Formula & Space group & Theory & Remark & Result \\
\hline
orthorhombic ZnCd$_3$S$_2$Se$_2$ & Amm2 & GGA-PBEsol & - & cell volume V 339.4 Å³; number of atoms in the cell 16 \\
Hf3Co2Au3 & P-62m & r²SCAN & - & cell volume V (Z = 1) 134.3 Å³ \\
tetragonal InCu$_2$Y$_2$ & P4/mbm & r²SCAN & - & cell volume V (10 atoms) 211.1 Å³ \\
trigonal HgZn$_5$Te$_6$ & P31m & MACE-MPA-0+D3(BJ) (machine-learned potential) & - & cell volume V 355.8 Å³; number of atoms in the cell 12 \\
orthorhombic VCrK$_2$F$_{10}$ & Pmc2$_1$ & PBE+U & - & cell volume V (Z = 2) 440.4 Å³; volume per atom 15.73 Å³ \\
orthorhombic Ga$_{11}$Y$_3$ & Immm & r²SCAN & - & cell volume V 529.2 Å³; number of atoms in the cell 28; volume per atom 18.90 Å³ \\
monoclinic Ti$_2$HfO$_5$ & C2/c & r2SCAN+U & - & cell volume V (Z = 4) 377.9 Å³ \\
hexagonal Ni$_8$LaCaC$_2$ & P6/mmm & r²SCAN & - & cell volume V 147.4 Å³; number of atoms in the cell 12 \\
hexagonal titanium carbide & P6$_3$/mmc & DFT-LDA & - & cell volume V (4 atoms) 46.43 Å³ \\
hexagonal RuVHf$_{15}$Mg$_{15}$B$_{64}$ & P6/mmm & r²SCAN & - & cell volume V 929.3 Å³; number of atoms in the cell 96 \\
orthorhombic Pd$_3$Ca$_2$P$_3$ & Immm & r²SCAN & - & cell volume V 569.3 Å³; number of atoms in the cell 32 \\
KNa2AuSe2 & Pnnm & WC & doubtful: it relaxed to a cell whose proportions differ from the given one's by over 8% & cell volume V (Z = 2) 306.0 Å³ \\
cubic Mo$_2$Nb & Fd$\bar{3}$m & DFT-LDA & - & cell volume V 396.2 Å³; number of formula units Z 8 \\
cubic IrEuRbH$_6$ & F$\bar{4}$3m & r²SCAN & - & cell volume V 487.4 Å³; number of atoms in the cell 36; volume per atom 13.54 Å³ \\
tetragonal MoTaO$_4$ & P$\bar{4}$2$_1$m & r2SCAN+U & - & cell volume V 144.0 Å³; number of formula units Z 2 \\
Cu3VO4 & C2/c & r²SCAN & - & cell volume V (Z = 4) 365.4 Å³ \\
Pt8Cu & I4/mmm & GFN1-xTB (tight binding) & - & cell volume V (18 atoms) 303.4 Å³; volume per atom 16.85 Å³ \\
monoclinic PtSr$_3$Te$_4$ & P2$_1$/m & r²SCAN & - & cell volume V (16 atoms) 570.4 Å³; volume per atom 35.65 Å³ \\
rhombohedral AgAsSe$_2$ & R$\bar{3}$m & DFT-LDA & - & cell volume V (hexagonal axes) 241.7 Å³; number of atoms in the cell 12 \\
orthorhombic Fe$_2$Bi$_2$O$_5$ & Pna2$_1$ & r2SCAN+U+rVV10 & - & cell volume V 502.6 Å³; number of formula units Z 4 \\
cubic CuIrZrMg & F$\bar{4}$3m & PET-OMat-S (machine-learned potential) & - & cell volume V (16 atoms) 264.6 Å³ \\
fcc cadmium & - & PET-OMAD-S (machine-learned potential) & - & cell volume V (4 atoms) 82.92 Å³ \\
Ta2OsB2 & P4/mnc & r²SCAN & - & cell volume V (Z = 4) 237.2 Å³ \\
tetragonal Cd$_4$CuPd$_5$ & P4/mmm & GGA-PBEsol & - & cell volume V 158.5 Å³; number of atoms in the cell 10 \\
orthorhombic TaAgCs$_2$Se$_4$ & Fddd & PET-MAD-S 1.6 (machine-learned potential) & - & cell volume V 2288 Å³; number of formula units Z 8; volume per atom 35.74 Å³ \\
tetragonal Au$_2$Fe & I4/mmm & r²SCAN & - & cell volume V 95.82 Å³; number of atoms in the cell 6 \\
hexagonal PtLaAs & P6$_3$/mmc & r2SCANh & - & cell volume V (Z = 4) 269.3 Å³; volume per atom 22.44 Å³ \\
galena (PbS) & Fm-3m & DFT-LDA & - & cell volume V (Z = 4) 196.0 Å³ \\
monoclinic Ga$_2$Ni$_4$La$_2$Ca & C2/m & GGA-PBEsol & - & cell volume V 336.8 Å³; number of formula units Z 2 \\
Cu3Ga3SiSe8 & P-4 & r²SCAN & - & cell volume V 336.6 Å³; number of atoms in the cell 15; volume per atom 22.44 Å³ \\
tetragonal Cu$_2$Ta$_2$Hf$_2$Ge$_2$Si$_4$SeS & P4mm & r²SCAN & - & cell volume V 220.1 Å³; number of formula units Z 1; volume per atom 15.72 Å³ \\
cubic ytterbium phosphide & Fm$\bar{3}$m & r2SCAN+D3 & - & cell volume V (Z = 4) 172.8 Å³ \\